Computed values

- MgSn3O4 [No. 99], at 2 GPa: revTPSS CBM effective mass 0.38 m_0
- Sc6BiAs2Se3 [C2/m]: r2SCAN Fermi-level DOS including spin-orbit effects 0.43 per eV per atom
- I-42d CdSnP2(101) on I-42d CuBS2(101), fit 2: r²SCAN+rVV10 W_sep 1.00 J/m², shortest distance across the interface 2.20 Å, interfacial dipole -0.102 eV
- Rh2Ir2Cu [No. 164]: r2SCAN ρ × λ (worst axis) 7.46 ×10⁻¹⁶ Ω m²
- Mg2CdO3 [No. 164]: HSEsol E_form -2.2 eV per atom
- Mg4Cu2In3 [No. 12]: r2SCAN average Bader volume of Mg 7.7 Å³, average Bader volume of Cu 25.0 Å³, average Bader volume of In 33.2 Å³
- CaY2Pt9 [No. 166]: r2SCAN avg. Bader charge (Ca) 1.48 e, avg. Bader charge (Y) 1.84 e, avg. Bader charge (Pt) -0.57 e
- ordered Hf0.5Ti0.5O2 [No. 119], p-type carriers: HSE06 + SOC thermopower S with 1e+18 carriers/cm³ at 900 K 830 uV/K, thermopower S with 1e+19 carriers/cm³ at 900 K 632 uV/K, thermopower S with 1e+20 carriers/cm³ at 900 K 434 uV/K, thermopower S with 1e+21 carriers/cm³ at 900 K 243 uV/K
- P63/mmc MoS2(0001) on P63mc CdS(0001)A: r²SCAN+rVV10 W_sep 0.357 J/m², shortest distance across the interface 3.11 Å, interfacial dipole -0.227 eV
- CdSc4C2S [No. 187]: HSE06 DOS near EF (about ±0.2 eV) 0.328 states/eV per atom
- Fe9Co7 [No. 221]: r2SCAN DOS(EF) 0.21 per eV per atom
- a-Zn0.2Sn0.2O0.6, chlorine in an interstitial position (Cl(i)): HSE06 (remark: this method failed its lab check; a learned potential made the glass) standard deviation of the (+1/0) charge transition level above the VBM across sites 0.32 eV, standard deviation of the (0/-1) charge transition level above the VBM across sites 0.23 eV, standard deviation of the (+1/-1) charge transition level above the VBM across sites 0.23 eV
- Tl3TeCl [C2/m]: rVV10 (remark: doubtful: the gap is so narrow that the bands may be inverted) hole effective mass mh* harmonically averaged over directions 0.453 m_0
- TlCrHfSe4 [No. 10]: r²SCAN+rVV10 shifted to the HSE06 gap theoretical excess of the optical onset over the energy gap 0.20 eV, photon energy at which the direct absorption coefficient reaches 10 μm⁻¹ 1.92 eV, linear absorption coefficient (direct transitions, 589 nm) 20 per μm, photovoltaic efficiency limit of a 0.5 μm film from direct optical transitions 28.3 %
- AgSb3Te4 [I4/mmm]: r²SCAN+rVV10 Fermi-level DOS including spin-orbit effects 0.50 per eV per atom
- a-Ta2O5-Ga2O3-TiO2-SiO2 (27.9 mol% Ta2O5, 20.6 mol% SiO2 and 19.1 mol% Ga2O3, balance TiO2): r²SCAN+rVV10 (remark: a learned potential made the glass) average Z*(Ga) 3.25 e, average Z*(O) -2.23 e, average Z*(Si) 3.77 e, average Z*(Ta) 5.82 e, average Z*(Ti) 4.64 e
- Rb4CdBr6 [No. 167]: r²SCAN+rVV10 mean vibrational wavenumber of the Rb sublattice 72 cm^-1, mean vibrational wavenumber of the Cd sublattice 94 cm^-1, mean vibrational wavenumber of the Br sublattice 87 cm^-1
- KAgZrSeS2 [No. 11]: r2SCAN volume 24 Å³/atom
- SiPF7 [P1]: r²SCAN+rVV10 E_form -3.0 eV per atom
- Hf0.629Zr0.371S2 [P-3m1], random alloy: r²SCAN+rVV10 ΔE_mix 0.5 meV per atom, regular-solution coefficient of the mixing energy 0.007 eV per shared site, density 5.16 g/cc, V/V_Vegard − 1 0.0 %
- Sr5Rh2Bi [No. 140]: r2SCAN reflectivity at 450 nm 43 %, reflectivity at 550 nm 39 %, reflectivity at 633 nm 40 %, reflectivity at 650 nm 39 %
- La2Ru2Sn2C [No. 12]: r2SCAN C44 59.4 GPa, C55 31.6 GPa, C66 37.6 GPa, C15 6.9 GPa, C25 2.8 GPa, C35 -8.3 GPa
- ZrFe2Sn [Fm-3m], on the lattice of ZrRu2Sn: PBEsol net magnetic moment μ 0.7 Bohr magnetons per atom
- Ca2CdO3 [No. 139]: G₀W₀@HSE06 lowest direct HSE06+G0W0 bandgap 4.58 eV, excess of the smallest direct quasiparticle bandgap over the fundamental one in one-shot GW from HSE06 0.80 eV